Compound & Space group & System & Theory & Relative coherence contribution to the lattice thermal conductivity at 300 K (BTE, machine-learned potential) [%] & Relative weight of the four-phonon channel in the scattering of phonons that carry heat, from MLIP-based Boltzmann transport at 300 K [%] & Phonon mean free path at which the normalized cumulative κ_L reaches 0.5 (BTE with an MLFF, T = 300 K) [nm] & κ_lat (a axis, 300 K, MLIP-BTE) [W/(m·K)] & κ_lat along the b axis at 300 K from the phonon Boltzmann equation with a machine-learned potential [W/(m·K)] & Lattice contribution to the c-axis thermal conductivity at 300 K from Boltzmann transport theory with a machine learning potential (MLP) [W/(m·K)] \\
\hline
CsYZnTe3 & Cmcm, #63 & temperature: 300 & Boltzmann equation in PET-OMAD, on a structure that the potential relaxed and DFT didn't & 11.00 & 16.0 & 6.9 & 1.28 & 0.30 & 0.95 \\
MgZn3O4 & R3m, #160 & temperature: 300, grain: 20 & Boltzmann equation in PET-MAD, on a structure that the potential relaxed and DFT didn't & 0.94 & 9.5 & 85.1 & 41.96 & 41.96 & 24.77 \\
TlMg3PdV3O12 & C2/c, #15 & temperature: 300 & Boltzmann equation in PET-MAD, on a structure that the potential relaxed and DFT didn't & 23.37 & 6.7 & 10.5 & 2.19 & 2.31 & 2.56 \\
AgCu3O2 & Cmce, #64 & temperature: 300 & Boltzmann equation in PET-MAD, on a structure that the potential relaxed and DFT didn't & 17.59 & 18.3 & 2.4 & 1.29 & 1.74 & 1.34 \\